Calculated properties

## CaTe(110) slab (space group #216)
r2SCAN+rVV10 results
surface ionisation energy: 5.4 eV